r²SCAN+U, at the ground state's structure gives KLuMgSe3 (Cmcm) an estimated depth of Ce³⁺'s 5d level below the conduction band of 0.59 eV. PBEsol, at the ground state's structure predicts that Y2Be2SiO7 (P21) (site: Y1) has an estimated depth of Ce³⁺'s 5d level below the conduction band of 0.97 eV.